monoclinic indium tin bromide InSnBr3 (C2/m)
functional: DFT (r2SCAN)
unit cell volume: 725.0 Å³
number of formula units Z: 4

trigonal Cd3SiS (P3m1)
functional: DFT (r2SCAN)
unit cell volume (5 atoms): 108.0 Å³

orthorhombic MnMoTeO6 (P2_12_12)
functional: r2SCAN+U+rVV10
unit cell volume: 239.8 Å³
number of formula units Z: 2
volume per atom: 13.32 Å³

rhombohedral ordered Ga0.5Al1.5S3 (R3)
functional: PET-OMat-S (machine-learned potential)
unit cell volume (hexagonal axes): 535.0 Å³
number of atoms in the cell: 30